At the r²SCAN level, ScNiPtZn (F-43m) shows an ε2^inter(3 eV) of 10 and an ε2^inter(5 eV) of 9.3.
At the r²SCAN+rVV10 level, Ba2CuP2 (C2/m) shows an ε2^inter(0.5 eV) of 0.26, an ε2^inter(0.75 eV) of 0.56, an ε2^inter(1 eV) of 1.6, an ε2^inter(1.25 eV) of 4.7, an ε2^inter(1.5 eV) of 7.3 and an ε2^inter(2 eV) of 9.4.
At the r²SCAN level, Y2RuCuC (P4/mmm) shows an ε2^inter(0.5 eV) of 34, an ε2^inter(0.75 eV) of 25, an ε2^inter(1 eV) of 19, an ε2^inter(1.25 eV) of 19, an ε2^inter(1.5 eV) of 17 and an ε2^inter(2 eV) of 13.
According to r²SCAN, Nb2Mo2C3 (C2/m) has an ε2^inter(3 eV) of 20 and an ε2^inter(5 eV) of 12.
According to r²SCAN, Mg6Ni16Si7 (Fm-3m) has an ε2^inter(3 eV) of 8.4 and an ε2^inter(5 eV) of 7.2.
At the r²SCAN+rVV10 level, WMoTeSeS2 (P3m1) shows an ε2^inter(0.5 eV) of 0.01, an ε2^inter(0.75 eV) of 0.02, an ε2^inter(1 eV) of 0.37, an ε2^inter(1.25 eV) of 4.1, an ε2^inter(1.5 eV) of 4.9 and an ε2^inter(2 eV) of 8.2.
At the r²SCAN level, Nb2Cr3Si (P6_3/mmc) shows an ε2^inter(0.5 eV) of 91, an ε2^inter(0.75 eV) of 56, an ε2^inter(1 eV) of 49, an ε2^inter(1.25 eV) of 56, an ε2^inter(1.5 eV) of 46 and an ε2^inter(2 eV) of 35.
According to r²SCAN, TiPd6Sn (P4/mmm) has an ε2^inter(3 eV) of 18 and an ε2^inter(5 eV) of 6.1.
At the r²SCAN level, SrMgSn3 (I-4m2) shows an ε2^inter(3 eV) of 20 and an ε2^inter(5 eV) of 4.4.
According to r²SCAN, FeRuP (P4/nmm) has an ε2^inter(0.5 eV) of 21, an ε2^inter(0.75 eV) of 37, an ε2^inter(1 eV) of 38, an ε2^inter(1.25 eV) of 38, an ε2^inter(1.5 eV) of 33 and an ε2^inter(2 eV) of 30.
At the r²SCAN level, Ta2NbIr (Fm-3m) shows an ε2^inter(3 eV) of 24 and an ε2^inter(5 eV) of 14.
According to r²SCAN, Ti3PtAl2N (Fd-3m) has an ε2^inter(0.5 eV) of 58, an ε2^inter(0.75 eV) of 54, an ε2^inter(1 eV) of 43, an ε2^inter(1.25 eV) of 27, an ε2^inter(1.5 eV) of 28 and an ε2^inter(2 eV) of 17.
According to r²SCAN+rVV10, La4SiAsTe2 (P2/m) has an ε2^inter(3 eV) of 8.3 and an ε2^inter(5 eV) of 8.9.
At the r²SCAN level, EuPtGe3 (I4mm) shows an ε2^inter(0.5 eV) of 92, an ε2^inter(0.75 eV) of 42, an ε2^inter(1 eV) of 27, an ε2^inter(1.25 eV) of 21, an ε2^inter(1.5 eV) of 25 and an ε2^inter(2 eV) of 18.
According to r²SCAN, Sr4NiRh2C5 (C2/m) has an ε2^inter(0.5 eV) of 12, an ε2^inter(0.75 eV) of 18, an ε2^inter(1 eV) of 18, an ε2^inter(1.25 eV) of 11, an ε2^inter(1.5 eV) of 10 and an ε2^inter(2 eV) of 6.5.
At the r²SCAN level, Ti4GaC2Bi (P-6m2) shows an ε2^inter(0.5 eV) of 68, an ε2^inter(0.75 eV) of 46, an ε2^inter(1 eV) of 32, an ε2^inter(1.25 eV) of 25, an ε2^inter(1.5 eV) of 23 and an ε2^inter(2 eV) of 18.
According to r²SCAN, YZn10Ga2 (Fmmm) has an ε2^inter(0.5 eV) of 79, an ε2^inter(0.75 eV) of 49, an ε2^inter(1 eV) of 53, an ε2^inter(1.25 eV) of 53, an ε2^inter(1.5 eV) of 52 and an ε2^inter(2 eV) of 45.
According to r²SCAN, ScTiSnN (P63mc) has an ε2^inter(0.5 eV) of 40, an ε2^inter(0.75 eV) of 33, an ε2^inter(1 eV) of 16, an ε2^inter(1.25 eV) of 19, an ε2^inter(1.5 eV) of 21 and an ε2^inter(2 eV) of 19.
According to r²SCAN, HfRhPtIn (F-43m) has an ε2^inter(3 eV) of 15 and an ε2^inter(5 eV) of 13.
According to r²SCAN, Sr4Au9Al13 (P-6m2) has an ε2^inter(3 eV) of 11 and an ε2^inter(5 eV) of 4.8.
According to r²SCAN, Ti6C4P (Cmcm) has an ε2^inter(0.5 eV) of 51, an ε2^inter(0.75 eV) of 39, an ε2^inter(1 eV) of 31, an ε2^inter(1.25 eV) of 24, an ε2^inter(1.5 eV) of 19 and an ε2^inter(2 eV) of 18.
At the r²SCAN level, Ca2AuGa (Amm2) shows an ε2^inter(3 eV) of 5.4 and an ε2^inter(5 eV) of 4.9.
At the r²SCAN level, Hf2NbSi2 (P4/mbm) shows an ε2^inter(3 eV) of 15 and an ε2^inter(5 eV) of 11.
According to r²SCAN, Ru4ZnSi3 (P4/mmm) has an ε2^inter(0.5 eV) of 38, an ε2^inter(0.75 eV) of 14, an ε2^inter(1 eV) of 6.3, an ε2^inter(1.25 eV) of 3.9, an ε2^inter(1.5 eV) of 3.1 and an ε2^inter(2 eV) of 6.0.